Simulation summary

At the DFT (PBEsol) level, cubic TiAl3 shows a unit-cell volume (4 atoms) of 61.73 Å³ and a volume per atom of 15.43 Å³. According to r²SCAN+U, Mn9O8Cl2 in C2/m has a unit-cell volume of 481.5 Å³ and a number of atoms in the cell of 38. At the DFT (PBEsol) level, Pb2P3O10 in Cm shows a unit-cell volume of 397.0 Å³ and a number of formula units Z of 2. At the r²SCAN+rVV10 level, Na2ZnGe2Se6 in I4/mcm shows a unit-cell volume (44 atoms) of 1123 Å³. At the PET-OMat-S (machine-learned potential) level, BaTe3 in P-421m shows a unit-cell volume of 286.1 Å³ and a number of atoms in the cell of 8. At the DFT (r2SCAN) level, Li2Mo2O5(SeO3)2 in Pmn21 shows a unit-cell volume of 2668 Å³, a number of atoms in the cell of 204 and a volume per atom of 13.08 Å³. According to DFT (PBEsol), W4RuNi in R-3m has a unit-cell volume (hexagonal axes, Z = 3) of 296.9 Å³ and a volume per atom of 16.50 Å³. According to DFT (r2SCAN), KScBr4 in C2/c has a unit-cell volume of 831.8 Å³ and a number of formula units Z of 4. At the PET-MAD-S 1.6 (machine-learned potential) level, In7GaN5Sb3 in R3m shows a unit-cell volume (hexagonal axes) of 1013 Å³, a number of atoms in the cell of 48 and a volume per atom of 21.10 Å³. At the DFT (PBEsol) level, Mg3ZnO4 in Imm2 shows a unit-cell volume of 180.6 Å³ and a number of formula units Z of 2. According to DFT (r2SCAN), SrCaTi2O6 in I-42m has a unit-cell volume of 232.3 Å³, a number of formula units Z of 2 and a volume per atom of 11.61 Å³. At the MS0 level, MnIrPtAl in F-43m shows a unit-cell volume (Z = 4) of 221.7 Å³. According to rVV10, C14H14Cl2N2OZn in P-1 (remark: doubtful: the cell isn't fully relaxed) has a unit-cell volume (Z = 2) of 718.0 Å³. At the optB88-vdW level, Pd5Cd in P4/mmm shows a unit-cell volume of 96.06 Å³ and a number of atoms in the cell of 6. According to DFT (r2SCAN), TlAgSnF6 in P312 has a unit-cell volume (Z = 1) of 172.7 Å³ and a volume per atom of 19.19 Å³. According to DFT-LDA, ilmenite-type ZnSiO3 in R-3 has a unit-cell volume (hexagonal axes) of 262.1 Å³, a number of atoms in the cell of 30 and a volume per atom of 8.738 Å³.